Simulation summary

When NaBaCoH6 (space group F-43m, No. 216) (+3.38% shear strain between [110] and [001]) is calculated with PET-OMat-S (machine-learned potential), the total energy per atom referenced to zero strain is 0.398 meV/atom and the tangential stress is 0.325 GPa.
We ran r2SCAN on ordered Mg0.5Zn0.5O (space group P-3m1, No. 164) (-0.5% uniaxial strain along [0001]) and found that its total energy per atom referenced to zero strain is 0.238 meV/atom and its uniaxial stress (tension positive) is -1.506 GPa.
We ran PET-OMAD-S (machine-learned potential) on CsCl-type VRu (+1.5% uniaxial strain along [111]) and found that its total energy per atom referenced to zero strain is 2.271 meV/atom and its uniaxial stress (tension positive) is 3.724 GPa.
We ran MACE-MPA-0 (machine-learned potential) on NiCO3 (space group R-3c, No. 167) (-1% uniaxial strain along [1-100]) (remark: not the ground state) and found that its total energy per atom referenced to zero strain is 0.611 meV/atom and its uniaxial stress (tension positive) is -2.134 GPa.
When Mg2PN3 (space group Cmc2_1, No. 36) (+1% uniaxial strain along [001], other dimensions held) is calculated with r2SCAN+D3(BJ), the total energy per atom referenced to zero strain is 0.703 meV/atom and the uniaxial stress (tension positive) is 2.100 GPa.
When Ba3InO (space group Pm-3m, No. 221) (+3% biaxial strain in the (001) plane, other dimensions held) is calculated with SevenNet-l3i5 (machine-learned potential), the total energy per atom referenced to zero strain is 10.38 meV/atom and the average in-plane normal stress (+ tensile, − compressive) is 1.458 GPa.
When In4N2PAs (space group I-4, No. 82) (+1.5% biaxial strain in the (001) plane) is calculated with PBEsol, the total energy per atom referenced to zero strain is 2.599 meV/atom and the average in-plane normal stress (+ tensile, − compressive) is 1.342 GPa.
We ran PBEsol on TiRuFeGe (space group F-43m, No. 216) (+3% uniaxial strain along [001], other dimensions held) and found that its total energy per atom referenced to zero strain is 13.56 meV/atom and its uniaxial stress (tension positive) is 10.92 GPa.
We ran BEEF-vdW on ordered In0.5Ga0.5Se (space group P3m1, No. 156) (+4.5% shear strain between [11-20] and [0001]) and found that its total energy per atom referenced to zero strain is 0.612 meV/atom and its tangential stress is 0.130 GPa.
When ordered Ga0.5Al0.5N (space group P3m1, No. 156) (+2.4% biaxial strain in the (10-10) plane) is calculated with BEEF-vdW, the total energy per atom referenced to zero strain is 14.74 meV/atom and the average in-plane normal stress (+ tensile, − compressive) is 8.611 GPa.
We ran PET-MAD-S 1.6 (machine-learned potential) on ordered Hg0.6Zn0.4Se (space group Cm, No. 8) (+2% uniaxial strain along [100]) and found that its total energy per atom referenced to zero strain is 2.591 meV/atom and its uniaxial stress (tension positive) is 1.450 GPa.
When RbKZnSn (space group P2_1/m, No. 11) (+3.6% biaxial strain in the (001) plane) is calculated with HSE06, the total energy per atom referenced to zero strain is 4.156 meV/atom and the average in-plane normal stress (+ tensile, − compressive) is 0.476 GPa.
When ZnS (space group P6_3mc, No. 186) (+3% biaxial strain in the (0001) plane, other dimensions held) is calculated with r2SCAN+D3(BJ), the total energy per atom referenced to zero strain is 19.87 meV/atom and the average in-plane normal stress (+ tensile, − compressive) is 5.160 GPa.
When MgPd4Ag4 (space group I4/mmm, No. 139) (-1.5% biaxial strain in the (110) plane) is calculated with MACE-MPA-0 (machine-learned potential), the total energy per atom referenced to zero strain is 2.630 meV/atom and the average in-plane normal stress (+ tensile, − compressive) is -1.767 GPa.
We ran PBEsol on Li2O (space group P4_2/mnm, No. 136) (-1.2% biaxial strain in the (110) plane) and found that its total energy per atom referenced to zero strain is 2.189 meV/atom and its average in-plane normal stress (+ tensile, − compressive) is -2.557 GPa.
We ran GFN1-xTB (tight binding) on ordered InP0.5As0.5 (space group Pm, No. 6) (+1.6% biaxial strain in the (001) plane) and found that its total energy per atom referenced to zero strain is 4.076 meV/atom and its average in-plane normal stress (+ tensile, − compressive) is 1.513 GPa.
We ran r2SCAN+D3(BJ) on SnTeS4 (space group P2/m, No. 10) (+1.5% shear strain between [100] and [010]) and found that its total energy per atom referenced to zero strain is 0.155 meV/atom and its tangential stress is 0.142 GPa.
When Zr2PdMn3Al2 (space group P3m1, No. 156) (+0.8% biaxial strain in the (10-10) plane) is calculated with SevenNet-0 (machine-learned potential), the total energy per atom referenced to zero strain is 1.138 meV/atom and the average in-plane normal stress (+ tensile, − compressive) is 1.383 GPa.
We ran EAM (force field) on D022 TaPd3 (space group I4/mmm, No. 139) (+2.4% uniaxial strain along [100], other dimensions held) and found that its total energy per atom referenced to zero strain is 4.910 meV/atom and its uniaxial stress (tension positive) is 3.858 GPa.
When ordered ZnS0.4Se0.2Te0.4 (space group Cm, No. 8) (+2% biaxial strain in the (001) plane, other dimensions held) is calculated with r2SCAN, the total energy per atom referenced to zero strain is 8.066 meV/atom and the average in-plane normal stress (+ tensile, − compressive) is 2.623 GPa.
We ran r2SCANh on tetragonal InTe (-2.4% biaxial strain in the (100) plane) and found that its total energy per atom referenced to zero strain is 6.456 meV/atom and its average in-plane normal stress (+ tensile, − compressive) is -1.331 GPa.
We ran CHGNet 0.3.0 (machine-learned potential) on VMn2Si (space group P4/mmm, No. 123) (+3% biaxial strain in the (001) plane, other dimensions held) (remark: doubtful: it relaxed to a cell whose proportions differ from the given one's by over 8%) and found that its total energy per atom referenced to zero strain is 23.43 meV/atom and its average in-plane normal stress (+ tensile, − compressive) is 10.48 GPa.
We ran PBEsol on Li6PO5I (space group F-43m, No. 216) (+2% biaxial strain in the (001) plane) and found that its total energy per atom referenced to zero strain is 3.072 meV/atom and its average in-plane normal stress (+ tensile, − compressive) is 2.163 GPa.
We ran MACE-MPA-0 (machine-learned potential) on BiSbO2Se (space group Cmmm, No. 65) (-2.25% biaxial strain in the (001) plane) and found that its total energy per atom referenced to zero strain is 9.524 meV/atom and its average in-plane normal stress (+ tensile, − compressive) is -3.855 GPa.